First-principles data

crystal; symmetry; functional; result
trigonal NaMgHgSbTe; P3m1; r2SCAN+rVV10; cell volume V (5 atoms) 150.7 Å³
tetragonal intermetallic NbIr2Cu; I4/mmm; PET-OMat-S (machine-learned potential); "unit-cell volume 118.3 Å³; number of formula units Z 2"
NaCl-type yttrium monosulfide; -; DFT (PBE); "unit-cell volume 168.3 Å³; number of atoms in the cell 8"
NaCl-type lithium iodide; -; DFT (r2SCAN); unit cell volume (Z = 4) 215.6 Å³
tetragonal intermetallic IrRhPb4; P4/mmm; PET-OMat-S (machine-learned potential); "conventional cell volume 151.0 Å³; number of atoms in the cell 6"
orthorhombic dysprosium(III) oxide; Pnma; DFT (r2SCAN); unit cell volume (Z = 4) 253.8 Å³
cubic intermetallic Ni3Bi; Pm-3m; PET-OMat-S (machine-learned potential); "unit cell volume 55.94 Å³; number of atoms in the cell 4; volume per atom 13.99 Å³"
tetragonal intermetallic YCuIn3; I4mm; PET-MAD-S 1.6 (machine-learned potential); unit cell volume (Z = 2) 225.5 Å³
orthorhombic sodium tetrachloromercurate(II); Cmmm; r2SCAN+D3(BJ); "unit cell volume (Z = 2) 341.4 Å³; volume per atom 24.38 Å³"
CaV2O4; P21/c; r2SCAN+U; cell volume (Z = 4) 296.5 Å³
triclinic Ba2La2Si4O13; P-1; DFT (r2SCAN); volume of the unit cell (42 atoms) 592.2 Å³
orthorhombic iridium bismuth telluride (IrBiTe); Pca21; PET-MAD-S 1.6 (machine-learned potential); "unit-cell volume 284.5 Å³; number of formula units Z 4"
cubic intermetallic Fe2VSn; Fm-3m; PET-OMATPES (a learned potential that was trained on r2SCAN), at its own relaxed structure and not DFT's; unit cell volume (Z = 4) 233.9 Å³
Pd3Pt2In3; Cmmm; DFT (r2SCAN); volume of the unit cell (16 atoms) 269.1 Å³
tetragonal intermetallic Ba2Mg; I4/mmm; DFT (PBEsol); conventional cell volume (Z = 2) 278.3 Å³
LiAgB2S4; I-4; MACE-MPA-0 (machine-learned potential); "unit-cell volume (16 atoms) 247.8 Å³; volume per atom 15.49 Å³"
monoclinic SnSi3C; C2/m; DFT (PBE); conventional cell volume (20 atoms) 346.4 Å³
monoclinic xenon tetrafluoride; P21/c; r2SCAN+rVV10; "cell volume V (Z = 2) 156.5 Å³; volume per atom 15.65 Å³"
Cu2GaAlTe4; I-4; DFT (r2SCAN); "volume of the conventional unit cell (16 atoms) 437.4 Å³; volume per atom 27.34 Å³"
defect chalcopyrite mercury thiogallate; -; r2SCAN+rVV10; unit cell volume (14 atoms) 313.2 Å³
orthorhombic BiSbSe2I2; Pmc21; PBE+D3(BJ); "volume of the conventional unit cell 376.0 Å³; number of formula units Z 2"
AsSeI; C2/m; DFT (LDA); conventional cell volume (12 atoms) 340.4 Å³
tetragonal Rb2Zn2H4ClF; I4/mmm; r2SCAN+SOC; conventional cell volume (20 atoms) 306.7 Å³
monoclinic tricalcium tungstate; C2/m; MACE-MPA-0 (machine-learned potential); volume of the conventional unit cell (20 atoms) 272.8 Å³